Calculated properties

Compound & Symmetry & System & Theory & r2SCAN harmonic phonon heat capacity at 298 K [J/(mol K)] \\
\hline
actinium nitride (AcN) & P6_3mc & - & r2SCAN, harmonic, at constant volume & 44.0 \\
LaCuO3 & R-3c & - & r2SCAN, harmonic, at constant volume & 102.5 \\
Ca2ScSbO6 & R3 & - & r2SCAN, harmonic, at constant volume & 194 \\
RuScSb & Pnma & element: Sb & r2SCAN, harmonic, at constant volume & 70.2 \\